Calculated properties

With PET-OMat-S (machine-learned potential), we obtain for GaAgLa6 (I4/mmm, tetragonal) a volume of the conventional unit cell (16 atoms) of 513.0 Å³.
With PBEsol, we obtain for Ta3Nb3W2 (Pmmm) a cell volume of 136.0 Å³ and a number of formula units Z of 1.
Calculations on Np2PdLi3S6 (C2/m, monoclinic) with r²SCAN yield a volume of the conventional unit cell (24 atoms) of 473.8 Å³.
Calculations on SrCaMgPBi (Cmc2_1, orthorhombic) with HSE06 yield a unit-cell volume (Z = 4) of 587.1 Å³.
Calculations on CuAu-ordered InAlAs2 (P-4m2) with r²SCAN yield a cell volume (4 atoms) of 101.8 Å³ and a volume per atom of 25.46 Å³.
With PBE, we obtain for Sc2Al (P63/mmc) a unit cell volume of 128.1 Å³ and a number of atoms in the cell of 6.
Calculations on RhK2O2F (P-3m1, trigonal) with SevenNet-0 (machine-learned potential) yield a cell volume (Z = 1) of 88.18 Å³.
Calculations on Re9CN2 (P-62m) with vdW-DF3-opt2 yield a conventional cell volume (12 atoms) of 147.5 Å³.
With SevenNet-l3i5 (machine-learned potential), we obtain for Pb2ZnS3 (C2/m) a volume of the conventional unit cell of 295.4 Å³, a number of formula units Z of 2 and a volume per atom of 24.62 Å³.
Calculations on NaFeBO3 (P63/m) with r2SCAN+U yield a unit cell volume of 140.5 Å³, a number of atoms in the cell of 12 and a volume per atom of 11.71 Å³.
Calculations on Pt with PBEsol yield a conventional cell volume of 60.21 Å³ and a number of atoms in the cell of 4.
With PBEsol, we obtain for KC (Immm, orthorhombic) a unit cell volume (8 atoms) of 204.9 Å³.
With r²SCAN, we obtain for Ba2SrSi4 (P42/mnm) a unit-cell volume of 837.5 Å³ and a number of formula units Z of 4.
With r²SCAN, we obtain for Zr3TaCN3 (P4mm, tetragonal) a conventional cell volume (8 atoms) of 95.19 Å³.
Calculations on AgTi (Pmma, orthorhombic) with PET-OMat-S (machine-learned potential) yield a conventional cell volume (4 atoms) of 69.07 Å³.
Calculations on ScLaO3 (C2/m, monoclinic) with MACE-MPA-0 (machine-learned potential) yield a unit cell volume of 332.3 Å³ and a number of atoms in the cell of 20.
Calculations on In3Ga2SbN6 (P3m1) with GFN1-xTB (tight binding) yield a volume of the conventional unit cell (12 atoms) of 185.2 Å³ and a volume per atom of 15.44 Å³.
With PBE+D3(BJ), we obtain for Sb2S3 (C2/m) a unit-cell volume of 476.4 Å³ and a number of formula units Z of 4.
With r²SCAN, we obtain for GaRuNiSc6 (Immm, orthorhombic) a cell volume V (Z = 4) of 718.2 Å³ and a volume per atom of 19.95 Å³.
Calculations on Mg2Cd (I4/mmm) with PBEsol yield a unit cell volume (6 atoms) of 128.1 Å³.
Calculations on ordered SrSe0.5S0.5 (P4/mmm, tetragonal) with r²SCAN yield a unit cell volume of 117.2 Å³ and a number of atoms in the cell of 4.
Calculations on Pt4SbSe3 (P-42m) with r²SCAN yield a unit cell volume of 182.1 Å³ and a number of atoms in the cell of 8.
With HISS, we obtain for As2CuO4 (P4/ncc, tetragonal) (remark: not the ground state) a conventional cell volume (28 atoms) of 367.1 Å³.
With r²SCAN, we obtain for Mg2Rh2Zn (P4/mbm) a unit-cell volume (10 atoms) of 160.3 Å³ and a volume per atom of 16.03 Å³.
Calculations on α-PtTi with EAM (force field) yield a unit cell volume of 64.88 Å³ and a number of atoms in the cell of 4.
Calculations on SrSnO3 (R-3) with PET-MAD-S 1.6 (machine-learned potential) yield a cell volume V (hexagonal axes) of 441.3 Å³ and a number of atoms in the cell of 30.
With PBEsol, we obtain for Tl (P6_3/mmc, hexagonal) a unit cell volume of 57.41 Å³, a number of atoms in the cell of 2 and a volume per atom of 28.70 Å³.
With r²SCAN, we obtain for CsCl-type PdCa (Pm-3m, cubic) a volume of the unit cell of 43.08 Å³, a number of atoms in the cell of 2 and a volume per atom of 21.54 Å³.
With PBE, we obtain for Ag5Co3Ru2 (P-6m2, hexagonal) a cell volume V (Z = 1) of 148.6 Å³ and a volume per atom of 14.86 Å³.
With PBEsol, we obtain for Cd2SeTe (Pmc2_1, orthorhombic) a unit-cell volume of 249.1 Å³ and a number of formula units Z of 2.
With PBEsol, we obtain for SnSi5 (P3m1) a unit cell volume of 135.1 Å³ and a number of formula units Z of 1.
Calculations on Ca4Li4Sb3As (Pm, monoclinic) with r2SCAN+rVV10 yield a cell volume V of 279.4 Å³, a number of formula units Z of 1 and a volume per atom of 23.28 Å³.